[Boltzmann equation in r²SCAN+rVV10] rhombohedral SnGe₃Te₄ [#160]: share of the lattice thermal conductivity that is tunnelling between modes in r2SCAN with dispersion forces at 300 K = 8.00 %, ratio of the best direction's lattice thermal conductivity to the worst's at 300 K by the Boltzmann equation in r2SCAN = 1.23, lattice thermal conductivity in its worst direction at 300 K by the Boltzmann equation in r2SCAN = 2.03 W/(m K), mean width of the phonons, as a share of their frequency, in r2SCAN with dispersion forces at 300 K = 2.1 %, mean lattice thermal conductivity at 300 K by the Boltzmann equation in r2SCAN = 2.35 W/(m K)